With r²SCAN with hybrid band edges, we obtain for an a-SiO2/InGaSb2 stack (remark: a learned potential made the glass; this method failed its lab check) a conduction band offset (CBO, SiO2 relative to InGaSb2) of 4.478 eV and a valence band offset (VBO, hole barrier) of 5.232 eV.
With r²SCAN+rVV10 with HSE06 band edges, we obtain for Pa-3 CuS2(100) on C2/c Ba2ZnO3(001) (remark: this method failed a lab check: a barrier's change between two metals on one substrate) a Schottky barrier Φ_n of 1.78 eV and a Schottky barrier Φ_p of 2.69 eV.
Calculations on Sc deposited on GaP (100) with r²SCAN with HSE06 band edges (remark: this method failed a lab check: a barrier's change between two contacts on one III–V crystal; this method failed a lab check: a barrier's change between two nitrides or other such compounds on Si or Ge) yield a Schottky barrier Φ_n of 0.75 eV and a Schottky barrier Φ_p of 1.49 eV.
With r²SCAN with HSE06 band edges, we obtain for Mo2S3 deposited on β-Ga2O3 (100) (remark: this method failed its lab check) a Schottky barrier Φ_n of 2.23 eV and a Schottky barrier Φ_p of 1.95 eV.
With r²SCAN+rVV10 with HSE06 band edges, we obtain for Pm-3m NdCd (100) on top of Fm-3m NaCl (100) (remark: this method failed a lab check: a barrier's change between two metals on one substrate; 4f levels left out) a Schottky barrier Φ_n of 0.759 eV and a Schottky barrier Φ_p of 5.93 eV.
With r²SCAN with HSE06 band edges, we obtain for Pt5Ga3 deposited on AlP (110) (remark: this method failed its lab check) a Schottky barrier Φ_n of 0.92 eV and a Schottky barrier Φ_p of 1.34 eV.
With r²SCAN with HSE06 band edges, we obtain for NiP3 deposited on AlGaAs2 (001) (remark: this method failed its lab check) a Schottky barrier Φ_n of 0.68 eV and a Schottky barrier Φ_p of 1.06 eV.
With r²SCAN with HSE06 band edges, we obtain for LaCu2 deposited on SiGe (100) (remark: this method failed its lab check) a Schottky barrier Φ_n of 0.63 eV and a Schottky barrier Φ_p of 0.41 eV.
Calculations on P41212 Ti5Si4 (001) on top of P21/c La2SiO5 (010) with r²SCAN+rVV10 with HSE06 band edges (remark: this method failed a lab check: a barrier's change between two metals on one substrate) yield a Schottky barrier Φ_n of 1.85 eV and a Schottky barrier Φ_p of 4.39 eV.
With r²SCAN with HSE06 band edges, we obtain for IrSi deposited on Si (100), with interfacial Er (remark: this method failed its lab check; 4f levels left out) a Schottky barrier Φ_n of 0.52 eV and a Schottky barrier Φ_p of 0.60 eV.
Calculations on HfN deposited on GaP (110) with r²SCAN with HSE06 band edges (remark: this method failed a lab check: a barrier's change between two contacts on one III–V crystal; this method failed a lab check: a barrier's change between two nitrides or other such compounds on Si or Ge) yield a Schottky barrier Φ_n of 1.05 eV and a Schottky barrier Φ_p of 1.18 eV.
With r²SCAN with HSE06 band edges, we obtain for NbN on GaAs(001) (remark: this method failed a lab check: a barrier's change between two contacts on one III–V crystal; this method failed a lab check: a barrier's change between two nitrides or other such compounds on Si or Ge) a Schottky barrier Φ_n of 0.944 eV and a Schottky barrier Φ_p of 0.281 eV. Measurements on NbN on GaAs find a Schottky barrier for electrons of 0.73 eV (n-type, after 800 C 10 s anneal, I-V).
With r²SCAN+rVV10 with HSE06 band edges, we obtain for P6/mmm MgB2 (10-10) on top of I4/mmm Na2HgO2 (001), coincidence cell 4 (remark: this method failed a lab check: a barrier's change between two metals on one substrate) a Schottky barrier Φ_n of 1.72 eV and a Schottky barrier Φ_p of 1.07 eV.
With r²SCAN with HSE06 band edges, we obtain for Re on InP(110) (remark: this method failed a lab check: a barrier's change between two contacts on one III–V crystal; this method failed a lab check: a barrier's change between two nitrides or other such compounds on Si or Ge) a Schottky barrier Φ_n of 0.21 eV and a Schottky barrier Φ_p of 1.12 eV.
Calculations on P63/mmc Cr2AlC (0001) on top of Cmc21 Si2N2O (100) with r²SCAN+rVV10 with HSE06 band edges (remark: this method failed a lab check: a barrier's change between two metals on one substrate) yield a Schottky barrier Φ_n of 4.10 eV and a Schottky barrier Φ_p of 2.55 eV.
With r²SCAN with HSE06 band edges, we obtain for TaB deposited on 4H-SiC (0001) (remark: this method failed its lab check) a Schottky barrier Φ_n of 1.40 eV and a Schottky barrier Φ_p of 1.74 eV.
Calculations on P63/mmc ZrNi3 (10-10) on top of R-3m B (10-11) with r²SCAN+rVV10 with HSE06 band edges (remark: this method failed a lab check: a barrier's change between two metals on one substrate) yield a Schottky barrier Φ_n of 1.35 eV and a Schottky barrier Φ_p of 0.70 eV.
With r²SCAN+rVV10 with HSE06 band edges, we obtain for Fm-3m Al (100) on top of P63/mmc CuScO2 (11-20) (remark: this method failed a lab check: a barrier's change between two metals on one substrate) a Schottky barrier Φ_n of 1.29 eV and a Schottky barrier Φ_p of 2.36 eV.
Calculations on Fm-3m YSb(100) on P63mc AlN(10-10) with r²SCAN+rVV10 with HSE06 band edges (remark: this method failed a lab check: a barrier's change between two metals on one substrate) yield a Schottky barrier Φ_n of 2.90 eV and a Schottky barrier Φ_p of 2.74 eV.
Calculations on YB2 deposited on InGaAs2 (110) with r²SCAN with HSE06 band edges (remark: this method failed its lab check) yield a Schottky barrier Φ_n of -0.08 eV and a Schottky barrier Φ_p of 0.60 eV.
Calculations on TaPt3 on AlN(000-1) with r²SCAN with HSE06 band edges (remark: this method failed its lab check) yield a Schottky barrier Φ_n of 2.53 eV and a Schottky barrier Φ_p of 3.08 eV.
With r²SCAN+rVV10 with HSE06 band edges, we obtain for P63/mmc Zr3Al3C5(0001) on F-43m AlSb(111)B (remark: this method failed a lab check: a barrier's change between two metals on one substrate) a Schottky barrier Φ_n of 0.799 eV and a Schottky barrier Φ_p of 0.755 eV.
With r²SCAN+rVV10 with HSE06 band edges, we obtain for Pnma Ni2Si (001) on top of P42/ncm AuI (001) (remark: this method failed a lab check: a barrier's change between two metals on one substrate) a Schottky barrier Φ_n of 1.30 eV and a Schottky barrier Φ_p of 0.80 eV.
With r²SCAN+rVV10 with HSE06 band edges, we obtain for P4/mmm Ba2Nb5O9(001) on I-4 ZnGa2Te4(100) (remark: this method failed a lab check: a barrier's change between two metals on one substrate) a Schottky barrier Φ_n of 1.53 eV and a Schottky barrier Φ_p of 0.0111 eV.